DFT results

At the r²SCAN level, Ga5BP6 (space group Cm) shows a unit cell volume of 446.1 Å³, a number of formula units Z of 2 and a volume per atom of 18.59 Å³.
According to rev-vdW-DF2, Cu3AgAu4O8 (space group Pm) has a unit cell volume (Z = 1) of 219.8 Å³.
According to MACE-MPA-0 (machine-learned potential), NbMo3N4 (space group P-6m2) has a unit cell volume (Z = 1) of 81.93 Å³.
According to PBEsol, ScRh3B2 (space group P6/mmm) has a unit cell volume (6 atoms) of 74.22 Å³.
At the r2SCAN+rVV10 level, TaMoTe2S2 (space group P-3m1) shows a unit cell volume of 269.5 Å³, a number of atoms in the cell of 12 and a volume per atom of 22.46 Å³.
At the MACE-MPA-0 (machine-learned potential) level, Ag2In (space group P63/mmc) shows a unit cell volume (6 atoms) of 118.7 Å³ and a volume per atom of 19.78 Å³.
According to r²SCAN, Co2Ga3 (space group P-3m1) has a unit cell volume of 67.40 Å³ and a number of formula units Z of 1.
At the SevenNet-l3i5 (machine-learned potential) level, CoSbO4 (space group I-4m2) shows a unit cell volume of 148.8 Å³ and a number of atoms in the cell of 12.